First-principles data

AlBa3P3 (Cmce) / r²SCAN+rVV10 / phonon contribution to the entropy (T = 50 K) 39.2 J/(mol K) / phonon contribution to the entropy (T = 100 K) 100.1 J/(mol K) / phonon contribution to the entropy (T = 200 K) 193.2 J/(mol K) / phonon contribution to the entropy (T = 298 K) 256.2 J/(mol K) / phonon contribution to the entropy (T = 600 K) 373.1 J/(mol K) / phonon contribution to the entropy (T = 1000 K) 461.3 J/(mol K)
WNb6 (R-3) / PBEsol+DMFT / Sommerfeld constant 21.504 mJ/(mol K²)
Al4NiMnY2 (Amm2) / DFT (r2SCAN) / energy above the hull (EAH) 69 meV per atom / atomization energy per atom 4.31 eV/atom / density of states at the Fermi level 0.34 per eV per atom / bare Sommerfeld coefficient 6.48 mJ/(mol K²) / density 4.49 g/cm^3
Ir4YSi2 (P42/mnm) / DFT (r2SCAN) / energy above the hull (EAH) 93 meV per atom / atomization energy per atom 6.85 eV/atom / density of states at the Fermi level 0.45 per eV per atom / bare Sommerfeld coefficient 7.49 mJ/(mol K²) / density 13.86 g/cm^3 / energy of formation including the spin-orbit interaction -0.847 eV/atom
Co2ZrSc2 (P4/mbm) / DFT (r2SCAN) / energy above the hull (EAH) 153 meV per atom / atomization energy per atom 4.76 eV/atom / density of states at the Fermi level 0.79 per eV per atom / bare Sommerfeld coefficient 9.30 mJ/(mol K²) / density 5.53 g/cm^3
AlCu5Si (Cmcm) / DFT (r2SCAN) / energy above the hull (EAH) 95 meV per atom / atomization energy per atom 4.01 eV/atom / density of states at the Fermi level 0.23 per eV per atom / bare Sommerfeld coefficient 3.78 mJ/(mol K²) / density 7.12 g/cm^3
Ni2PdCo (R3m), under biaxial strain of +2.4% in the (0001) plane / PBEsol+DMFT / Sommerfeld constant 95.48 mJ/(mol K²)
AuAlSe2 (P21/m) / r²SCAN+rVV10 / energy above the hull (EAH) 90 meV per atom / atomization energy per atom 3.80 eV/atom / density of states at the Fermi level 0.06 per eV per atom / bare Sommerfeld coefficient 0.60 mJ/(mol K²) / density 6.16 g/cm^3 / energy of formation including the spin-orbit interaction -0.554 eV/atom
CuBa2O3 (Immm) / PBEsol+DMFT / Sommerfeld constant 1.986 mJ/(mol K²)
AgBiVO5 (C2/c) / DFT (r2SCAN) / energy above the hull (EAH) 88 meV per atom / atomization energy per atom 4.54 eV/atom / density of states at the Fermi level 0.06 per eV per atom / bare Sommerfeld coefficient 1.12 mJ/(mol K²) / density 6.18 g/cm^3 / energy of formation including the spin-orbit interaction -1.473 eV/atom
NiPtCoSi3 (Pmm2), uniaxial ε_[100] = -3.6%, ε⊥ = 0 / PBEsol+DMFT / Sommerfeld constant 8.256 mJ/(mol K²)
Ag2InSiTe4 (Fmm2) / r²SCAN+rVV10 / energy above the hull (EAH) 106 meV per atom / atomization energy per atom 3.09 eV/atom / density of states at the Fermi level 0.19 per eV per atom / bare Sommerfeld coefficient 3.52 mJ/(mol K²) / density 5.73 g/cm^3 / energy of formation including the spin-orbit interaction -0.103 eV/atom